Simulation summary

At the MACE-MPA-0 (machine-learned potential) level, CsInClBr (P4mm) shows a unit cell volume of 142.0 Å³, a number of formula units Z of 1 and a volume per atom of 35.49 Å³.
According to DFT (r2SCAN), monoclinic AuCdMg2Zn4 (Pm, monoclinic) has a unit cell volume (8 atoms) of 143.8 Å³.
According to DFT (PBEsol), tetragonal AsIn2P (P-4m2, tetragonal) has a unit cell volume of 106.8 Å³ and a number of atoms in the cell of 4.
According to DFT (PBEsol), tetragonal CoPbRh2 (I4/mmm, tetragonal) has a unit cell volume of 119.3 Å³ and a number of atoms in the cell of 8.
At the r²SCAN+rVV10 level, tetragonal CrITe (P4_12_12, tetragonal) shows a unit cell volume of 703.4 Å³ and a number of atoms in the cell of 24.
According to PET-MAD-S 1.6+D3(BJ) (machine-learned potential), orthorhombic CuKS (Cmcm, orthorhombic) has a unit cell volume (Z = 4) of 251.3 Å³.
According to MEAM (force field), L10 CoNi (P4/mmm) has a unit cell volume (Z = 1) of 22.03 Å³.
According to r²SCAN+rVV10, orthorhombic As3In5S3 (Pmm2, orthorhombic) has a unit cell volume (11 atoms) of 307.8 Å³.
At the DFT-LDA level, BaZnAlGa2 (Imm2) shows a unit cell volume of 207.8 Å³ and a number of atoms in the cell of 10.
According to PET-MAD-S 1.6 (machine-learned potential), Nb3Sb (Pm-3n) has a unit cell volume of 148.1 Å³ and a number of formula units Z of 2.
According to hybrid DFT (HSE06), triclinic CdGa3Pd8 (P1, triclinic) has a unit cell volume (12 atoms) of 182.7 Å³.
At the MACE-MPA-0 (machine-learned potential) level, CsGeBrI2 (Cm) shows a unit cell volume (Z = 2) of 443.0 Å³.
At the vdW-DF3-opt1 level, monoclinic NbSTe (P2/m, monoclinic) shows a unit cell volume (Z = 2) of 135.2 Å³.
According to RPBE, MnZn (Pm-3m) (remark: doubtful) has a unit cell volume of 29.43 Å³, a number of atoms in the cell of 2 and a volume per atom of 14.72 Å³.
According to r²SCAN+rVV10, tetragonal AgCd2GaSe4 (I-42m, tetragonal) has a unit cell volume of 422.6 Å³ and a number of formula units Z of 2.
At the PET-OMat-S (machine-learned potential) level, 2H-AgCoO2 (P63/mmc) shows a unit cell volume (8 atoms) of 89.27 Å³.
At the PET-OMat-S+D3(BJ) (machine-learned potential) level, rock-salt SrTe (Fm-3m) shows a unit cell volume (Z = 4) of 290.6 Å³.
According to r²SCAN+rVV10, monoclinic S3Sb4Se3 (P2_1/m, monoclinic) has a unit cell volume of 528.0 Å³ and a number of formula units Z of 2.
At the DFT (PBEsol) level, rutile-type O2Si shows a unit cell volume of 47.73 Å³, a number of atoms in the cell of 6 and a volume per atom of 7.956 Å³.
At the DFT (r2SCAN) level, tetragonal Au2BCIn2Ni4 (I4/mmm, tetragonal) shows a unit cell volume (Z = 2) of 268.0 Å³.
At the SevenNet-0 (machine-learned potential) level, SrMgF4 (P4/mmm) shows a unit cell volume of 80.93 Å³ and a number of atoms in the cell of 6.
According to r²SCAN+rVV10, tetragonal CuRu8 (I4/mmm, tetragonal) has a unit cell volume (Z = 2) of 239.1 Å³.
At the HSE12s level, orthorhombic FeRe2Sn3 (Cmmm, orthorhombic) (remark: doubtful) shows a unit cell volume of 238.8 Å³ and a number of formula units Z of 2.
At the DFT (PBEsol) level, tetragonal Hf2NiRu (P4/mmm, tetragonal) shows a unit cell volume of 64.21 Å³ and a number of atoms in the cell of 4.
At the DFT (r2SCAN) level, Mo3IrO8 (P2/m) shows a unit cell volume of 134.9 Å³, a number of formula units Z of 1 and a volume per atom of 11.24 Å³.
According to HISS, cubic B6La (Pm-3m, cubic) has a unit cell volume (Z = 1) of 70.42 Å³ and a volume per atom of 10.06 Å³.
At the DFT (r2SCAN) level, hexagonal NdSiZn (P-6m2, hexagonal) shows a unit cell volume (3 atoms) of 63.75 Å³.
According to DFT (PBEsol), tetragonal SiZr2 (I4/mcm, tetragonal) has a unit cell volume of 226.1 Å³, a number of formula units Z of 4 and a volume per atom of 18.85 Å³.
According to r²SCAN+rVV10, cubic HgSnSr (F-43m, cubic) has a unit cell volume of 365.5 Å³ and a number of atoms in the cell of 12.
At the DFT-LDA level, Hf3Al (Pm-3n) shows a unit cell volume of 155.1 Å³, a number of atoms in the cell of 8 and a volume per atom of 19.38 Å³.
At the DFT (PBEsol) level, osbornite (NTi) shows a unit cell volume (8 atoms) of 74.81 Å³.
At the DFT (r2SCAN) level, orthorhombic LaTaTe4 (Cmc2_1, orthorhombic) shows a unit cell volume (24 atoms) of 797.7 Å³ and a volume per atom of 33.24 Å³.